Simulation summary

LaSiBi in No. 63 | r2SCAN+rVV10 | mean interband ε2 from 800 to 2500 nm: 28